PET-OMat-S (machine-learned potential) run on TiInAs2 (P3m1) finished: cell volume = 108.4 Å³, number of formula units Z = 1
PET-MAD-S 1.6 (machine-learned potential) run on AlBAsSb (Pmm2) finished: cell volume (4 atoms) = 82.46 Å³
r2SCAN run on VO5As (P4/n) finished: cell volume V = 167.3 Å³, number of atoms in the cell = 14
r2SCAN run on NiW (P4/mmm) finished: volume of the unit cell = 26.16 Å³, number of formula units Z = 1, volume per atom = 13.08 Å³
PBEsol run on BiSnCuTe (R3m) finished: volume of the unit cell (hexagonal axes) = 366.5 Å³, number of atoms in the cell = 12
PBEsol run on Ni5PtMn2 (Pmmm) finished: cell volume V (Z = 1) = 91.53 Å³
PET-MAD-S 1.6 (machine-learned potential) run on rhombohedral Al4C3 (R-3m) finished: unit cell volume (hexagonal axes, Z = 3) = 242.1 Å³
PBEsol run on Ag4AuSc5 (P4/mmm) finished: unit cell volume (Z = 1) = 192.8 Å³, volume per atom = 19.28 Å³
r2SCAN run on SnHf2 (I4/mcm) finished: unit cell volume = 263.8 Å³, number of formula units Z = 4
PBEsol run on PbBaSi2O6 (Amm2) finished: volume of the conventional unit cell (20 atoms) = 276.9 Å³
LDA run on CuMgPCl (Pmm2) finished: cell volume V = 82.25 Å³, number of formula units Z = 1
PET-OMat-S (machine-learned potential) run on SnNiAs2 (R3m) finished: unit-cell volume (hexagonal axes, 12 atoms) = 280.8 Å³